Calculated properties

PET-OMat-S (machine-learned potential) predicts that Al₂As₃Ga (P6₃mc, No. 186) has a volume of the unit cell (Z = 2) of 283.5 Å³.
HSE06 gives PbRuSiY (P2₁/m, No. 11) a conventional cell volume of 165.7 Å³ and a number of formula units Z of 2.
PBEsol gives C₄SiTaTi₆ (P-6m2, No. 187) a unit cell volume of 146.3 Å³ and a number of formula units Z of 1.
r2SCAN gives Ga₈Pt₃Sr₃ (Immm, No. 71) a volume of the conventional unit cell of 572.3 Å³ and a number of atoms in the cell of 28.